{"formula": "Ni2Mn5O12", "sg": "P-1", "xc": "GGA-PBE", "total magnetic moment per atom [μB/atom]": 0.6}
{"formula": "V2FePt3", "sg": "P4/nmm", "xc": "r²SCAN", "total magnetic moment per atom [μB/atom]": 0.0}
{"formula": "LiBaInP2", "sg": "P2/m", "xc": "GGA-PBE", "total magnetic moment per atom [μB/atom]": 0.0}
{"formula": "Ca(HSeO3)2·H2O", "sg": "P-1", "xc": "r2SCAN+rVV10", "total magnetic moment per atom [μB/atom]": 0.0}
{"formula": "NaU3O8", "sg": "R-3", "xc": "r2SCAN+U", "total magnetic moment per atom [μB/atom]": 0.2}
{"formula": "K3Nb2Cl15", "sg": "C2", "xc": "r2SCAN+rVV10", "total magnetic moment per atom [μB/atom]": 0.0}
{"formula": "KNaCr2O4", "sg": "R-3m", "xc": "r2SCAN+U", "total magnetic moment per atom [μB/atom]": 0.0}
{"formula": "MnCoFe2", "sg": "C2/m", "case": "+3.38% shear strain between [100] and [010]", "xc": "DFT-LDA", "total magnetic moment per atom [μB/atom]": 0.0}
{"formula": "EuPdIn4", "sg": "Cmcm", "xc": "r²SCAN", "total magnetic moment per atom [μB/atom]": 0.0}
{"formula": "Nb2Pd3Se8", "sg": "Pbam", "xc": "HSE", "total magnetic moment per atom [μB/atom]": 0.0}
{"formula": "europium(III) hydroxide", "sg": "Pmn2_1", "xc": "r2SCAN+rVV10", "total magnetic moment per atom [μB/atom]": 0.0}
{"formula": "Hf3Zr2Sb3", "sg": "P6_3/mcm", "xc": "r2SCAN+rVV10", "total magnetic moment per atom [μB/atom]": 0.0}
{"formula": "BaZnSb", "sg": "Immm", "xc": "r²SCAN", "total magnetic moment per atom [μB/atom]": 0.0}
{"formula": "Y2(PO4)F3", "sg": "P21/m", "xc": "r²SCAN", "total magnetic moment per atom [μB/atom]": 0.0}
{"formula": "KSrNbTcO6", "sg": "F-43m", "xc": "r2SCAN+rVV10", "total magnetic moment per atom [μB/atom]": 0.0}
{"formula": "CaGaSiH", "sg": "P3m1", "xc": "r2SCAN+rVV10", "total magnetic moment per atom [μB/atom]": 0.0}
{"formula": "LiC2", "sg": "P6/mmm", "xc": "GGA-PBE", "total magnetic moment per atom [μB/atom]": 0.0}
{"formula": "V2MoB6", "sg": "P6/mmm", "xc": "r²SCAN", "total magnetic moment per atom [μB/atom]": 0.0}
{"formula": "KGeF3", "sg": "R3c", "xc": "GGA-PBEsol", "total magnetic moment per atom [μB/atom]": 0.0}
{"formula": "ZrNbAs", "sg": "I4/mmm", "xc": "r²SCAN", "total magnetic moment per atom [μB/atom]": 0.0}
{"formula": "CaAgN", "sg": "P4/mmm", "xc": "r²SCAN", "total magnetic moment per atom [μB/atom]": 0.0}
{"formula": "Sr2Cd2P2Te", "sg": "R-3m", "xc": "r2SCAN+rVV10", "total magnetic moment per atom [μB/atom]": 0.0}
{"formula": "La5YGe2N2", "sg": "P4mm", "xc": "r²SCAN", "total magnetic moment per atom [μB/atom]": 0.3}
{"formula": "Ba3AuO2I3", "sg": "R32", "xc": "GGA-PBE", "total magnetic moment per atom [μB/atom]": 0.0}